First-principles data

Compound & Symmetry & Theory & Remark & Result \\
\hline
Cu2CdSiSe4 & Pmn21 & r²SCAN & - & highest phonon frequency ω_max 426 1/cm; highest longitudinal-optic mode frequency at the Brillouin zone centre 423 1/cm; arithmetic mean of the phonon frequencies 164 1/cm; Debye temperature from the mean lattice vibrational frequency 314 K; maximum phonon gap width Δω_max 166 1/cm; zero-point energy correction 30.5 meV atom⁻¹ \\
Sr2ZrIrO6 & I4/m & r²SCAN & has imaginary modes; may be too low, without LO-TO splitting & highest phonon frequency ω_max 817 1/cm \\